First-principles data

compound	symmetry	functional	remark	result
Pd2CuIn4	R-3m	DFT-r2SCAN	-	energy above hull 111 meV/atom; cohesive energy 3.41 eV/atom; states at Fermi level 0.40 per eV per atom; unenhanced Sommerfeld coefficient 6.65 mJ/(mol K²); density 8.44 g/cm³
amorphous Al56Hf44 oxynitride with 50% N	-	r2SCAN+rVV10	a learned potential made the glass	vibrational entropy at 300 K 2.00 k_B per atom; zero-point energy 80.8 meV/atom